compound, space group, case, theory, computed E_g [eV], experiment
Cd₃SeTe₃Zn, #156, -, HSE, 1.3, -
Cu₂Mn₃Se₄, #33, -, r²SCAN, 1.4, -
Al₃Ga₄H₄K₈MnO₂₀, #1, -, HSE, 1.9, -
CaNi₂P₄, #70, "(010) surface plane, film 6.9 angstroms in thickness", GGA-PBEsol, 0.0, -
Al₇Te₁₀, #155, -, HSE, 2.1, -
Ca₃As₂ (calcium arsenide), #164, -, HSE, 1.4, -
Au6Cd, R-3, -, OFR2, 0.0, -
W(S₀.₆₂₅Se₀.₃₇₅)₂, #194, random substitutional alloy, HSE, 1.5, -
NbPd₂, #71, -1.2% biaxial strain parallel to (001), HSE, 0.0, -
NbRu₃, #139, -1.2% axial strain in the [001] direction, MS1, 0.0, "unstrained NbRu3 (phase not stated): band gap 0 eV (a metal, no gap)"
Fe₆Si₆Ti, #191, -, r²SCAN, 0.0, -
Sb₂O₅ (antimony pentoxide), #65, -, r²SCAN, 0.3, Sb2O5 (phase not stated): band gap 3.0 eV (anodic passive film on the metal)
BGa₃N₂Sb₂, #6, -, HISS, 0.0, -
Ca₆MnO₈, #225, -, HSE, 3.8, -
O₈SrTe₃, #84, -, HSE, 3.7, -
N₄Nb₃Zr, #187, -, GGA-PBEsol, 0.0, -
Nd₂O₉W₂, #2, -, GGA-PBEsol, 0.2, -
MoN₄Sr₃, #61, -, HSE, 3.3, -
CoCuMnO₄, #20, -, r2SCAN+U, 1.4, -
Sc6Ni2Al, Immm, -, r²SCAN, 0.0, -
InSbSeTe₂, #8, -, rev-vdW-DF2, 0.0, -
Cl₆CsMgPd, #5, -, HSE, 1.8, -
NH4Sb4F13, I-4, -, HSE, 6.1, -
Zn2SiSe4, Fd-3m, -, WC, 0.0, -